DFT (LDA) run on In2Al2P3Bi in Amm2 finished: conventional cell volume (Z = 2) = 396.2 Å³, volume per atom = 24.77 Å³
hybrid DFT (HSE06) run on cubic CsH6IrKRb in F-43m finished: cell volume = 674.5 Å³, number of formula units Z = 4
hybrid DFT (HSE06) run on monoclinic BaO2Sn in P21/c finished: volume of the unit cell (Z = 4) = 317.0 Å³
DFT (r2SCAN) run on Sr2CaPN in P4/mmm finished: volume of the conventional unit cell (Z = 1) = 120.6 Å³
DFT (r2SCAN) run on orthorhombic BaHo2O5Pt in Pnma finished: volume of the unit cell (Z = 4) = 517.0 Å³, volume per atom = 14.36 Å³
MACE-MPA-0 (machine-learned potential) run on tetragonal LuSbSe in I4/mmm finished: volume of the unit cell (12 atoms) = 299.3 Å³, volume per atom = 24.94 Å³
hybrid DFT (HSE06) run on monoclinic Co2Ni5Pt2 in C2/m (remark: doubtful: it relaxed to a cell whose proportions differ from the given one's by over 8%) finished: unit cell volume (Z = 2) = 227.9 Å³
DFT (r2SCAN) run on tetragonal CrIn5Mg in P4/mmm finished: conventional cell volume (7 atoms) = 166.5 Å³
DFT (r2SCAN) run on monoclinic AsB3O6 in C2 finished: unit cell volume = 214.3 Å³, number of atoms in the cell = 20, volume per atom = 10.71 Å³
MACE-MPA-0 (machine-learned potential) run on Ba2TaRuO6 in P4/mmm finished: unit cell volume (Z = 1) = 140.2 Å³
DFT-PBEsol run on orthorhombic GeO4Ti in Pmmm finished: unit cell volume = 119.6 Å³, number of formula units Z = 2
PBE+D3(BJ) run on trigonal Mo2SSe2Te in P3m1 finished: cell volume V = 120.4 Å³, number of formula units Z = 1
rev-vdW-DF2 run on orthorhombic Cu2Se3 in Cmcm finished: conventional cell volume = 421.5 Å³, number of atoms in the cell = 20, volume per atom = 21.08 Å³
DFT (r2SCAN) run on tetragonal Ir3Mn5 in P-4m2 finished: cell volume V (8 atoms) = 110.3 Å³
DFT (r2SCAN) run on SrHfS3 in C2/m finished: unit cell volume (20 atoms) = 487.8 Å³
DFT (r2SCAN) run on orthorhombic O4ScTa in Pnc2 finished: volume of the unit cell (Z = 2) = 139.8 Å³
DFT (r2SCAN) run on rhombohedral Li3S8U3 in R-3m finished: cell volume V (hexagonal axes) = 1013 Å³, number of formula units Z = 3, volume per atom = 24.12 Å³
r2SCAN+rVV10 run on Ag3CuBr4 in P-43m finished: volume of the unit cell = 220.7 Å³, number of atoms in the cell = 8
hybrid DFT (HSE06) run on orthorhombic BaS3 in Aea2 finished: unit cell volume (Z = 4) = 460.9 Å³, volume per atom = 28.80 Å³
hybrid DFT (HSE06) run on Ti2CrMo3 in R-3m finished: volume of the unit cell (hexagonal axes) = 281.6 Å³, number of atoms in the cell = 18
PET-OMat-S (machine-learned potential) run on orthorhombic LiN3Si2 in Cmc21 finished: cell volume = 237.4 Å³, number of formula units Z = 4
DFT-PBE run on hcp Y in P63/mmc finished: unit cell volume (2 atoms) = 65.37 Å³
PET-OMat-S (machine-learned potential) run on tetragonal AlNaSi in P4/nmm finished: cell volume V = 126.0 Å³, number of atoms in the cell = 6
DFT (LDA) run on Cd2AsI in R3m finished: unit cell volume (hexagonal axes) = 371.5 Å³, number of atoms in the cell = 12